DFT results

Task: estimate the PBEsol result for Pt₃NiSi₄ (P2₁/m).
Answer: magnetic moment per atom 0.0 Bohr magnetons per atom

Task: estimate the r2SCAN+U result for W₃NbO₈ (Fmmm) (remark: the magnetic order is undecided).
Answer: magnetic moment per atom 0.1 Bohr magnetons per atom